Simulation summary

compound; symmetry; case; experiment; functional; remark; computed band gap [eV]
monoclinic Rb₂Ca₂O₃; P2₁/c, No. 14; -; -; HSE06 hybrid DFT; -; 3.85
rhombohedral Hg₄Te₃S; R3m, No. 160; -; -; r2SCAN+rVV10; -; 0.00
monoclinic Rb₂MnU₂Se₆; C2/m, No. 12; -; -; HSE06 hybrid DFT; -; 1.86
tetragonal Ti₂Ni₂In; P4/mbm, No. 127; -; -; OFR2; -; 0.00
Er2CF2; P-3m1; -; -; HSE06 hybrid DFT; 4f levels left out; 1.98
tetragonal Pt₁₂In₃Sb; P4/mmm, No. 123; -; -; r2SCAN meta-GGA; -; 0.00
tetragonal CmSe₂; P4/nmm, No. 129; -; -; HSE06 hybrid DFT; -; 0.00
hexagonal Fe₆AlGaSi₄; P6/mmm, No. 191; -; -; HSE06 hybrid DFT; -; 0.00
cubic LiSbSe₂; Fd-3m, No. 227; -; -; DD-r2SCANH with spin-orbit coupling; -; 1.58
InSe; Pnnm; -; InSe (rhombohedral, R3m): band gap = 1.32 eV (indirect); HSE06 hybrid DFT; -; 1.17
HfSe₁.₈₇₅S₁.₁₂₅; P2₁/m, No. 11; substitutionally disordered alloy; -; HSE06 hybrid DFT; -; 1.39
orthorhombic Cs₅InTe₄; I222, No. 23; -; -; HSE06 hybrid DFT; -; 2.45
monoclinic FrAm₂Cl₈; C2/m, No. 12; -; -; r2SCAN+rVV10; -; 0.00
monoclinic YBiBr₆; C2, No. 5; -; -; HSE06 hybrid DFT; -; 4.39
Cs2CeAcSe4; P2/m; -; -; HSE06 hybrid DFT; -; 3.04
BaBe2Si2O7; Pmn21; -; -; HSE06 hybrid DFT; -; 7.64